Calculated properties

Within GGA-PBE, TbCr2Si2 [I4/mmm] (no spin) is found to have an E_f of -0.41 eV atom⁻¹.
Ca₃Fe₂O₆ [I4/mmm] was studied in r2SCAN+U, where its E_f equals -2.56 eV atom⁻¹.
PdAg₅CdIn [P4/mmm] was studied in r²SCAN, where its E_f equals -0.14 eV atom⁻¹.
Within r2SCAN+rVV10, layered LiCrO₂ [R3̄m] is found to have an E_f of -2.47 eV atom⁻¹.
ordered Hf₀.₅Ti₀.₅Si [P4/mmm] was studied in r²SCAN, where its E_f equals -0.50 eV atom⁻¹.
Cu₂CdO₄ [P2/c] was studied in r2SCAN+rVV10, where its E_f equals -0.80 eV atom⁻¹.
Within r2SCAN+rVV10, SrBeSbH [P3m1] is found to have an E_f of -0.75 eV atom⁻¹.
Within r²SCAN, Au₂BeInAl [P6₃mc] is found to have an E_f of -0.20 eV atom⁻¹.
VWCS [R3m] was studied in r²SCAN, where its E_f equals -0.41 eV atom⁻¹.
Within r²SCAN, MnP-type PdGe (remark: doubtful: it includes the strain energy of another functional's geometry) is found to have an E_f of -0.43 eV atom⁻¹.
Within r²SCAN, RbPbVO₄ [P2₁/m] is found to have an E_f of -2.18 eV atom⁻¹.
U₃ZrSb₅ [P6₃/mcm] was studied in r2SCAN+rVV10, where its E_f equals -0.73 eV atom⁻¹.
LiLa₂FeO₆ [R3̄] was studied in r2SCAN+U, where its E_f equals -2.76 eV atom⁻¹.
CrCl₂ [Immm] was studied in r2SCAN+U+rVV10, where its E_f equals -1.29 eV atom⁻¹. In experiments on CrCl2 (orthorhombic, Pnnm), the formation enthalpy is -395.4 kJ/mol (298 K).
AuGa₂Bi [P3̄m1] was studied in GGA-PBE, where its E_f equals -0.10 eV atom⁻¹.
Within r²SCAN, Cs₃Bi [Fm3̄m] is found to have an E_f of -0.48 eV atom⁻¹.
Within r²SCAN, Ca₂Mn₂NiSi₃ [P4/nmm] is found to have an E_f of -0.54 eV atom⁻¹.
Within r²SCAN, Ac₂BiTe [Fd3̄m] is found to have an E_f of -1.55 eV atom⁻¹.
Within GGA-PBE, YbAg₃ [I4/mmm] is found to have an E_f of -0.20 eV atom⁻¹.
Ti₃N [P6₃22] was studied in GGA-PBE, where its E_f equals -0.97 eV atom⁻¹.
ordered Ga₀.₅Al₀.₅As [R3̄m] was studied in GGA-PBE (remark: doubtful: it includes the strain energy of another functional's geometry), where its E_f equals -0.11 eV atom⁻¹.
Within MACE-MPA-0 (machine-learned potential), GdRu₃Si₂ [P6/mmm] is found to have an E_f of -0.68 eV atom⁻¹.
Sr₃Al₂Ge₄ [C2/m] was studied in r²SCAN, where its E_f equals -0.59 eV atom⁻¹.
Na₂SiO₃ [Cmc2₁] was studied in HSE, where its E_f equals -2.43 eV atom⁻¹. As measured, it has a formation enthalpy of -363 kcal/mol (298 K).
Within r²SCAN, Ta₄Al₃ [P6/mmm] is found to have an E_f of -0.26 eV atom⁻¹.
Within r²SCAN, Li₂BeCl₄ [I4̄] is found to have an E_f of -1.88 eV atom⁻¹. In the lab, Li2BeCl4 (phase not stated) shows a formation enthalpy of -1320 kJ/mol (298 K).
Within r2SCAN+U, K₂Cr₂O₇ [C2/c] is found to have an E_f of -1.94 eV atom⁻¹. Experiment gives K2Cr2O7 (P-1) a formation enthalpy of -2033 kJ/mol (298 K).
Within r²SCAN, Zr₄Ni₃CuPb₄ [P4̄3m] is found to have an E_f of -0.41 eV atom⁻¹.
AgAl₃ [P3̄m1] was studied in SevenNet-0 (machine-learned potential), where its E_f equals -0.03 eV atom⁻¹.
NaCl-type ZnSe was studied in GGA-PBE, where its E_f equals -0.40 eV atom⁻¹. Experiment gives ZnSe (stilleite, F-43m) a formation enthalpy of -39.1 kcal/mol (298 K).
Within r²SCAN, AgTaO₃ [R3̄c] is found to have an E_f of -2.23 eV atom⁻¹.
Y₂Fe₃Co [P6₃/mmc] was studied in GGA-PBEsol, where its E_f equals -0.08 eV atom⁻¹.